{"compound": "rhombohedral La2MgMnO6", "space_group": "R-3, no. 148", "system": "(11-23) face", "method": "r²SCAN", "γ_surf [J/m^2]": 1.6}